When VSn2TaTe5Se3 [No. 6] is calculated with r²SCAN+D3(BJ), the cell volume (12 atoms) is 335.9 Å³.
We ran HSE06 on MgNb2O6 [Pbcn] and found that its unit cell volume (Z = 4) is 406.8 Å³.
We ran r²SCANh on Y7V8WO32 [I-4] and found that its unit cell volume is 1093 Å³, its number of formula units Z is 2 and its volume per atom is 11.39 Å³.
We ran PET-MAD-S 1.6 (machine-learned potential) on marcasite-type ruthenium ditelluride [No. 58] and found that its conventional cell volume (Z = 2) is 138.5 Å³ and its volume per atom is 23.08 Å³.
We ran PBEsol on TiRuO4 [Cmmm] and found that its unit cell volume (Z = 2) is 125.3 Å³ and its volume per atom is 10.44 Å³.
We ran HSE06 on Ag2HgGeSe4 [I-4] and found that its cell volume is 429.6 Å³, its number of atoms in the cell is 16 and its volume per atom is 26.85 Å³.
We ran r2SCAN on Y6PtSn2 [P-62m] and found that its unit cell volume is 251.3 Å³ and its number of atoms in the cell is 9.
We ran PBE+U on SrCo2Ge2O7 [No. 31] and found that its unit cell volume is 351.8 Å³ and its number of formula units Z is 2.
When SrNi4P3 [P4/mmm] is calculated with r2SCAN, the volume of the unit cell is 119.7 Å³ and the number of formula units Z is 1.
When Ca2HgO3 [No. 71] is calculated with LDA, the volume of the conventional unit cell (Z = 2) is 160.4 Å³.
When chalcopyrite copper indium diselenide is calculated with PET-MAD-S 1.6 (machine-learned potential), the unit-cell volume (Z = 4) is 393.4 Å³ and the volume per atom is 24.59 Å³.
When PbSn3Se4 [No. 160] is calculated with r²SCAN+rVV10, the conventional cell volume (hexagonal axes, 24 atoms) is 660.0 Å³.